F6 Hg2 Ru1 in C2/m | r2SCAN+rVV10 | calculated band gap: 0.00 eV